When Mn2PtPd (P4/mmm) is calculated with r²SCAN (remark: not the ground state), the volume of the conventional unit cell (Z = 1) is 60.07 Å³.
When C49 titanium disilicide (Cmcm) is calculated with HSE12s+SOC, the unit cell volume is 167.2 Å³, the number of atoms in the cell is 12 and the volume per atom is 13.93 Å³.
When SnHf3O8 (P-43m) is calculated with optB88-vdW, the unit cell volume (Z = 1) is 133.7 Å³ and the volume per atom is 11.14 Å³.
We ran r²SCAN+rVV10 on NiMg2P2 (P3) and found that its volume of the unit cell (Z = 15) is 1316 Å³.